At the vdW-DF2 level, orthorhombic ZnBeTe2 (space group Pmn21) shows a volume of the conventional unit cell of 223.3 Å³ and a number of formula units Z of 2. At the PBEsol level, SrPtSb (space group P63/mmc) shows a conventional cell volume (Z = 2) of 158.5 Å³ and a volume per atom of 26.42 Å³. At the r2SCAN level, hexagonal AgSrAs (space group P-62m) shows a unit cell volume of 214.6 Å³ and a number of formula units Z of 3. At the r2SCAN level, tetragonal Au2UGe2 (space group I4/mmm) (remark: not the ground state) shows a cell volume of 200.0 Å³ and a number of formula units Z of 2. According to PBEsol, tetragonal Cu3YSr2O6 (space group P4/mmm) has a unit-cell volume (12 atoms) of 161.8 Å³ and a volume per atom of 13.49 Å³. According to LDA, CuGeAlAs2 (space group Pmmm) has a unit-cell volume of 95.27 Å³, a number of formula units Z of 1 and a volume per atom of 19.05 Å³. According to optB88-vdW, rock-salt zinc sulfide has a unit-cell volume (Z = 4) of 134.2 Å³. According to r²SCAN+rVV10, AgMoPO4F2 (space group P-1) has a unit-cell volume of 263.7 Å³ and a number of formula units Z of 2. According to rVV10, triclinic C6H14P4O4Te2 (space group P-1) has a cell volume (30 atoms) of 409.6 Å³. At the r2SCAN level, CeNi4Hg (space group F-43m) shows a conventional cell volume (Z = 4) of 346.1 Å³ and a volume per atom of 14.42 Å³. According to MACE-MPA-0 (machine-learned potential), rhombohedral GaTiO3 (space group R3c) has a cell volume (hexagonal axes) of 316.7 Å³ and a number of formula units Z of 6. According to r2SCAN, Sn3SiO8 (space group Immm) has a volume of the unit cell of 263.5 Å³ and a number of formula units Z of 2. At the r2SCAN level, orthorhombic Ga2Zr (space group Cmmm) shows a unit cell volume of 212.4 Å³, a number of atoms in the cell of 12 and a volume per atom of 17.70 Å³. According to PBE, tetragonal beryllium carbonate (space group P4122) has a cell volume of 209.8 Å³ and a number of formula units Z of 4. According to r²SCAN+U, rhombohedral MoInF6 (space group R-3) has a cell volume (hexagonal axes) of 345.8 Å³, a number of formula units Z of 3 and a volume per atom of 14.41 Å³. According to HSE06, rhombohedral NbEr5Ba14O24 (space group R-3) has a cell volume V (hexagonal axes) of 2379 Å³ and a number of atoms in the cell of 132. According to r2SCAN, orthorhombic RhMn3P2 (space group Pmc21) has a unit cell volume of 160.8 Å³, a number of atoms in the cell of 12 and a volume per atom of 13.40 Å³. According to LDA, rhombohedral GeSb2Se4 (space group R3m) has a unit cell volume (hexagonal axes, 21 atoms) of 511.9 Å³. According to HSE06, chalcopyrite BeGeN2 has a volume of the unit cell of 146.1 Å³ and a number of atoms in the cell of 16. At the MACE-MPA-0 (machine-learned potential) level, monoclinic AlGaInSb3 (space group Cm) shows a conventional cell volume of 763.3 Å³, a number of formula units Z of 4 and a volume per atom of 31.80 Å³. According to PBEsol, trigonal Ag5Au4Sb3 (space group P3m1) has a unit cell volume (Z = 1) of 228.0 Å³. At the r2SCAN level, TiV5C3 (space group C2/m) shows a unit cell volume of 408.2 Å³ and a number of formula units Z of 4. At the r²SCAN+U level, orthorhombic MnY3O7 (space group C2221) shows a volume of the unit cell of 554.0 Å³ and a number of formula units Z of 4. According to r2SCAN, rhombohedral sodium iodate (space group R3c) has a volume of the unit cell (hexagonal axes) of 468.0 Å³ and a number of atoms in the cell of 30.